According to r2SCAN+rVV10, monoclinic AlGa$_3$N$_4$(010) [wurtzite (11-20)]/rhombohedral LaAlO$_3$(01$\bar{1}$2) has a shortest interatomic distance across the interface of 1.79 Å. According to r2SCAN, BaPd$_2$Sn (Pmmn) has an imaginary part of the dielectric constant due to interband transitions at 0.5 eV of 30, an imaginary part of the dielectric constant due to interband transitions at 0.75 eV of 24, an imaginary part of the dielectric constant due to interband transitions at 1 eV of 19, an imaginary part of the dielectric constant due to interband transitions at 1.25 eV of 14, an imaginary part of the dielectric constant due to interband transitions at 1.5 eV of 13 and an imaginary part of the dielectric constant due to interband transitions at 2 eV of 12. At the HSE06 level, Mg3GeTe4 (I-42m) shows a high-frequency dielectric constant of 6.44, a n of 2.54, a birefringence Δn of 0.046, a sub-bandgap reflectance of 0.189 and a clamped-ion polarisability of 42.3 Å³ per formula unit. According to r2SCAN, Mn$_4$InGeC$_2$ (P$\bar{6}$m2) has a V$_{zz}$(In) of -13.8 ×10²¹ V/m², an asymmetry parameter η of the In EFG tensor of 0.00, an In NQCC (absolute value) of 258 MHz, a max. NQR freq. (In) of 43.1 MHz, a V$_{zz}$(Ge) of -12.6 ×10²¹ V/m² and an asymmetry parameter η of the Ge EFG tensor of 0.00. At the r2SCAN level, Ru$_2$ZrGe (Fm$\bar{3}$m) shows a K/G of 2.09, a compressional wave velocity of 6.05 km/s, a transverse wave speed c$_T$ of 3.27 km/s, an average acoustic velocity of 3.64 km/s, a characteristic Debye temperature Θ of 438 K and a κ$_{ph}$,min of 1.1 W/(m·K). According to r2SCAN, Sc3RhGaAl2Sn2 (Amm2) has a number of electrons in occupied 3d states per Sc atom of 1.9, a mean energy of the filled scandium 3d states measured from the Fermi level of -2.15 eV, a number of electrons in occupied 4d states per Rh atom of 8.4, a mean energy of the filled rhodium 4d states measured from the Fermi level of -3.18 eV, a number of electrons in occupied 4s states per Ga atom of 1.1 and a mean energy of the filled gallium 4s states measured from the Fermi level of -7.26 eV. According to r2SCAN, La$_6$Co$_{13}$In (I4/mcm) (remark: metallic, and in good metals electrons carry most of the heat) has a K/G of 3.15, a compressional wave velocity of 3.76 km/s, a transverse wave speed c$_T$ of 1.77 km/s, an average acoustic velocity of 2.00 km/s, a characteristic Debye temperature Θ of 223 K and a κ$_{ph}$,min of 0.57 W/(m·K). According to r2SCAN, Nb$_2$PdSn (P2$_1$/m) has a C44 of 33.2 GPa, a C55 of 50.3 GPa, a C66 of 55.6 GPa, a C15 of 12.0 GPa, a C25 of 11.4 GPa and a C35 of 25.8 GPa. According to r2SCAN+rVV10 shifted to the HSE06 gap, HfSe$_2$S (P2$_1$/m) has a theoretical E$_{onset}$ − E$_g$ of 0.51 eV, an absorption threshold for vertical transitions at α = 10 μm⁻¹ of 2.58 eV, a 589 nm absorption coefficient due to k-conserving transitions of 5.9 per μm and an ideal solar cell efficiency for a 0.5 μm thick absorber with direct absorption only of 19.1 %. According to r2SCAN, ErCd3 (Cmcm) has a CIELAB lightness L* of 81, a CIELAB a* (+ red, − green) of 0.00, a CIE b* of 4 and a metric chroma C*$_{ab}$ of 4. According to MACE-MPA-0 (machine-learned potential), MgHg$_4$STe$_4$ (Imm2) (uniaxial [001] strain of -3%, laterally clamped) (remark: without LO-TO splitting) has a top zone-centre optical mode of 273 cm-1. According to PBEsol, RbAgO$_2$ (Pmmm) (at the lattice parameters of KAgO$_2$) has a lowest zone-center optical phonon frequency (negative if imaginary) of 93.96 cm-1. At the PBEsol level, epsilon-TiO shows a DOS near E$_F$ (about ±0.4 eV) of 0.265 states/eV per atom. At the PBEsol+DMFT at 600 K with a fixed double counting, paramagnetic level, Mn$_4$Ga$_5$Al$_4$Si$_2$ (P$\bar{1}$) (double counting: fixed, bands: pbesol, kelvin: 600) shows an E$_g$ (DMFT, paramagnetic) of 0.0 eV, a DMFT mass enhancement of 2.37, a γ per formula unit (DMFT) of 62.3 mJ/(mol K²), a largest long-lived local moment along one axis in paramagnetic DMFT of 1.30 μB and a maximum instantaneous local moment along a single axis (DMFT) of 2.28 μB. At the PBEsol+DMFT level, Mn$_2$Pt$_3$Ni$_5$ (P4/mmm) shows a largest local d moment surviving at long times in the paramagnet of 3.447 μB and a maximum instantaneous local moment of a d shell of 3.623 μB. At the r2SCAN level, Nb3Mo (Fm-3m) shows a total magnetic moment per atom of 0.00 Bohr magnetons per atom.